Simulation summary

CsCdIn₂ [No. 63] by r²SCAN+rVV10 -> net moment 0.0 μB per atom
Na₂ZnH₄ [No. 70] by DFT (PBE) -> net moment 0.0 μB per atom
W₂V₂S₇Se [No. 6] by PBE+D3(BJ) -> mean distance from the W site to its 6 nearest neighbours 2.434 Å
Sr2TiReO6 [I4/m] by r2SCAN meta-GGA -> energy of formation -2.9 eV per atom
In₂GaP₃ [No. 44], neutral P vacancy defect (Vac_P) (next to 2 Ga and 2 In), calculated in a cell of 30 atoms by DFT (PBEsol) -> mean outward shift of the defect site's first shell of neighbours -0.066 Å, largest shift of a host atom 0.494 Å
Na₂CuO₂ [No. 71] by r2SCAN meta-GGA -> density 2.49 g/cm³, energy above competing phases 133 meV/atom, cohesive energy 3.46 eV/atom
Sr₄Bi₂O [No. 139] by r²SCAN+rVV10 -> volume 31 Å³ per atom
Li₃FeP₂ [No. 224] by r2SCAN meta-GGA -> density 2.57 g/cm³, energy above competing phases 138 meV/atom, cohesive energy 3.24 eV/atom